According to HSE06 with spin–orbit coupling, electrons in BiInS3 in P21/m has a maximum PF/τ at 300 K of 3.2 ×10¹⁰ W/(m K² s), a maximum PF/τ at 600 K of 9.1 ×10¹⁰ W/(m K² s) and a maximum PF/τ at 900 K of 14 ×10¹⁰ W/(m K² s). At the r2SCAN with HSE06 band edges level, an oxygen-site vacancy in dicalcium aluminate in Fmmm, No. 69 (8f (0.25, 0.25, 0.25)) (remark: further charges may be stable) shows a spectral width of the emission at T = 300 K (h⁺ capture, initial q = +1) of 0.78 eV. At the PBEsol level, CaYPt2 in P4/mmm, No. 123 shows a single-crystal elastic constant C13 of 64.62 GPa, a single-crystal elastic constant C33 of 129.5 GPa, a single-crystal elastic constant C44 of 39.36 GPa, a direction-averaged Drude plasma frequency of 6.057 eV, an unscreened plasma energy in the basal plane of 6.017 eV and a c-axis Drude plasma frequency of 6.136 eV. According to r²SCAN, sodium hexafluoroplumbate in P42/mnm, No. 136 has an E_hull of 0.0 meV/atom, a crystal binding energy relative to isolated atoms of 3.72 eV per atom, a crystal density of 4.53 g/cm3 and a heat of formation with spin-orbit effects included of -2.545 eV per atom. At the r²SCAN level, Hf2SiN4 in Fddd, No. 70 shows a volume of 11.7 Å^3/atom. According to r²SCAN, MgRu2Si in Fm-3m, No. 225 has an unscreened plasma energy of the conduction electrons of 7.50 eV, a lowest-energy plasmon of 20.65 eV, a LSPR quality factor −ε′/ε″ (λ = 633 nm) of 0.67, an αs (opaque sample) of 32 %, a daylight transmission at 10 nm thickness of 58 % and an average imaginary part of the interband relative permittivity (800–2500 nm) of 5.0. According to r²SCAN, Cu3B7O13I boracite has an energy separation to the next valence band of the same spin of 0.00 eV. At the HSE06 level, Na2CaUTe4 in P2/m shows a theoretical band gap Eg of 1.50 eV.